First-principles data

With r2SCAN meta-GGA, we obtain for LaMgGeSi [I4<sub>1</sub>/amd, No. 141] a D(E<sub>F</sub>) of 0.21 per eV per atom. Calculations on Mg<sub>2</sub>IrGa [F-43m, No. 216] with r²SCAN+rVV10 yield a magnetization M of 0.00 μB per atom. Calculations on SmMnO3 [Pnma] (at 600 K) with r²SCAN+U yield a third-order force as a percentage of the second-order force for classical thermal displacements of 21, a percent of heat-carrying phonon scattering due to four-phonon processes of 9 and a tunnelling contribution as a percentage of thermal conductivity of 18. Calculations on CoNi<sub>3</sub>Cu<sub>3</sub>(11-20) surface [R3m, No. 160] (6.2 Å film) with r2SCAN meta-GGA yield a magnetization M of 0.59 μB per atom. Calculations on TbAsSe [Pnma] with r2SCAN meta-GGA yield a DOS-weighted average phonon frequency ω<sub>av</sub> of 136 cm-1, a first-moment Debye temperature of 261 K, a largest phonon DOS gap of 0 cm-1, a vibrational energy at 0 K of 25.3 meV per atom and a specific heat c<sub>v</sub> at 298 K of 0.230 J/g·K. With r2SCAN meta-GGA, we obtain for SrRh<sub>4</sub>P<sub>2</sub> [P4<sub>2</sub>/mnm, No. 136] a free-carrier plasma energy without interband screening of 4.13 eV, a minimum unscreened plasma energy over polarizations of 3.04 eV, a first (lowest) plasmon energy of 16.31 eV, a plasmonic quality factor −ε<sub>1</sub>/ε<sub>2</sub> at 633 nm of 0.21, a solar-weighted absorptance of an optically thick sample of 38 % and a VLT (10 nm film) of 18 %. Calculations on Cs<sub>6</sub>H<sub>3</sub>Br<sub>2</sub>Cl [C2/m, No. 12] with r²SCAN+rVV10 yield an energy separation between the two highest valence bands of 0.00 eV. With r2SCAN meta-GGA, we obtain for Chevrel-phase Mo<sub>3</sub>S<sub>4</sub> a B/G ratio of 2.42, a speed of longitudinal sound waves of 4.63 km s⁻¹, a shear-wave speed c<sub>s</sub> of 2.39 km s⁻¹, an average elastic wave velocity v<sub>m</sub> of 2.68 km s⁻¹, a Debye temp. of 297 K and a theoretical minimum κ<sub>L</sub> of 0.73 W m-1 K-1.